Calculated properties

- Na<sub>2</sub>CdSnTe<sub>4</sub> in I-42m: r²SCAN net magnetic moment per formula unit 0.00 μB